DFT results

Crystal, Symmetry, Functional, Result
BaRu2Sb2, I4/mmm, r²SCAN+rVV10, cell volume 240.7 Å³; number of formula units Z 2
Mn3CrCoGe3, P6322, MACE-MPA-0 (machine-learned potential), cell volume (Z = 2) 216.6 Å³
Ti3C2Ge, P63/mmc, r2SCAN, cell volume (Z = 2) 147.3 Å³; volume per atom 12.27 Å³
Mn4FeGe, C2/m, r2SCAN, cell volume (Z = 2) 160.8 Å³
HfZrFeGe2, C2/m, r2SCAN, cell volume (20 atoms) 339.6 Å³; volume per atom 16.98 Å³
Cu2InAlTe2Se2, P1, PBEsol, cell volume (8 atoms) 202.1 Å³
Pd3Au2Sn, P2/m, r²SCAN+SOC, cell volume 99.19 Å³; number of formula units Z 1; volume per atom 16.53 Å³
Hf3NbCN3, P3m1, PBEsol, cell volume (Z = 1) 90.90 Å³
LiClO4, Pnma, "PET-OMATPES (a learned potential that was trained on r²SCAN), at its own relaxed structure and not DFT's", cell volume 276.0 Å³; number of formula units Z 4; volume per atom 11.50 Å³
Zn2SnSiP4, C2, r2SCAN, cell volume (16 atoms) 330.5 Å³
Zn4S3Se, P3m1, SevenNet-l3i5 (machine-learned potential), cell volume 169.0 Å³; number of formula units Z 1; volume per atom 21.13 Å³
CeRuCu, P4/nmm, r2SCAN, cell volume (Z = 2) 106.4 Å³
Na4Ba3SrH12, Pm, r2SCAN, cell volume 324.8 Å³; number of atoms in the cell 20
KAgNaIrH6, F-43m, PBEsol, cell volume (Z = 4) 435.4 Å³; volume per atom 10.88 Å³
Rb2TeSeS4, P1, PET-OMAD-S (machine-learned potential), cell volume 242.8 Å³; number of formula units Z 1; volume per atom 30.35 Å³
Ni9ZnGa2, P4/mmm, PET-OMat-S (machine-learned potential), cell volume 136.8 Å³; number of atoms in the cell 12
NbCo2, Fd-3m, r2SCAN, cell volume 297.3 Å³; number of atoms in the cell 24
ThGa2, P6/mmm, LDA, cell volume (3 atoms) 63.33 Å³
YLu3W4N12, C2, SevenNet-l3i5 (machine-learned potential), cell volume 619.6 Å³; number of atoms in the cell 40
In5P4Sb, R3m, r2SCAN, "cell volume (hexagonal axes, 30 atoms) 825.4 Å³"
Pt5Ga3, Cmmm, PBE, cell volume (Z = 2) 244.8 Å³
La4NiPtSb4, P21/m, r2SCAN, cell volume 574.8 Å³; number of formula units Z 2; volume per atom 28.74 Å³
MoSiC2, R3m, PBEsol, cell volume (hexagonal axes) 137.8 Å³; number of atoms in the cell 12
SrCoMnN2, P-1, r2SCAN, cell volume 134.3 Å³; number of formula units Z 2; volume per atom 13.43 Å³